Na2AcBiSe4 in P2/m was studied in DFT-PBEsol, where its static dielectric constant equals 32.2.
Within DFT-r2SCAN, Sc2Ti4Sn3C3 in C2/c is found to have a states at Fermi level with spin-orbit coupling of 0.35 per eV per atom.
Sn2PtSSe5 in P3m1 (under 4 GPa pressure) was studied in r²SCAN+rVV10, where its lattice constant a equals 3.725 Å, its lattice constant c equals 16.35 Å, its density equals 7.261 g/cm³ and its mean distance to the nearest neighbour equals 2.600 Å.
Within r²SCAN + SOC, Sr2AuN in Cmcm (remark: The undoped crystal's own electrons and holes change the coefficient by 10 μV/K or more up to 10²⁰ per cm³ at 300 K, up to 10²⁰ at 600 K and up to 10²¹ at 900 K, and the second set's often at heavier doping and lower temperature too. Those values, of which some even have their sign reversed, hang on the gap, and on giving electrons and holes the same relaxation time. r2SCAN can close a real gap) is found to have a undoped Seebeck coefficient (c, 300 K) of 11 μV/K, a undoped Seebeck coefficient (c, 600 K) of 36 μV/K and a undoped Seebeck coefficient (c, 900 K) of 40 μV/K.
A substitutional Mo impurity at the vanadium site in sulvanite (Cu3VS4) (in the growth limit that most favours this defect) was studied in r²SCAN with HSE06 band edges (remark: further charges may be stable), where its formation energy with Fermi level at valence band top (charge +1) equals -0.65 eV and its formation energy with Fermi level at valence band top (charge -2) equals 5.34 eV.
GdFeO3 in Pnma (at 300 K) was studied in r²SCAN+U, where its cubic forces at classical thermal displacements percent of harmonic equals 14, its four phonon percent of heat carrying phonons scattering equals 8 and its tunnelling percent of conductivity equals 8.
MnCu6Zn in P-6m2 was studied in DFT-r2SCAN, where its largest spin moment within a sphere equals 3.94 μB.
Within PBEsol with the coupling to phonons, CaAl3 in R-3m is found to have a Sommerfeld coefficient γ of 6.43 mJ/(mol K²).
LiIrSe2 in R-3m was studied in revPBE0, where its calculated smallest direct gap equals 2.604 eV.
Within DFT-r2SCAN, PdRhSe4 in P2/m is found to have a phonon energy below which half of the resistivity at 77 K lies of 12 meV.
Within DFT-r2SCAN, gamma'-Bi2MoO6 (at the r2SCAN+D4 geometry) is found to have an electronic permittivity of 5.11.
Tl2OsBr4Cl2 in C2/m was studied in r²SCAN+rVV10, where its nearest neighbours (Os–Cl) equals 2.30 Å, its nearest neighbours (Os–Br) equals 2.50 Å and its nearest neighbours (Tl–Cl) equals 3.33 Å.